DFT results

r²SCAN run on In2Al (P-1, #2) finished: volume = 23.1 Å³/atom
r²SCAN run on DyFeB4 (Pbam, #55) finished: resistivity times mean free path along worst axis = 46.1 ×10⁻¹⁶ Ω m²